Within DFT (PBEsol), Ru2AlSn [P4/mmm] is found to have a cell volume V (Z = 1) of 58.85 Å³ and a volume per atom of 14.71 Å³.
Ag2AsS2 [Pc, No. 7] was studied in r2SCAN meta-GGA, where its unit cell volume equals 859.2 Å³ and its number of formula units Z equals 8.
MoO3 [R3c, No. 161] was studied in r2SCAN meta-GGA, where its unit cell volume (hexagonal axes, 24 atoms) equals 323.3 Å³.
LaNdO3 [P3m1, No. 156] was studied in DFT (PBE), where its cell volume equals 79.94 Å³ and its number of formula units Z equals 1.
Within r2SCAN meta-GGA, AsBrMg2 [R-3m, No. 166] is found to have a unit cell volume (hexagonal axes) of 274.2 Å³ and a number of formula units Z of 3.
Within r2SCAN+rVV10, BiGeTe3 [P-31m, No. 162] is found to have a volume of the conventional unit cell of 340.4 Å³ and a number of formula units Z of 2.
Within r2SCAN meta-GGA, AlCa2O6Ta [P21/c, No. 14] is found to have a unit-cell volume (20 atoms) of 221.2 Å³.
defect chalcopyrite ZnGa2S4 [I-4] was studied in DFT (PBE), where its unit cell volume equals 303.1 Å³, its number of formula units Z equals 2 and its volume per atom equals 21.65 Å³.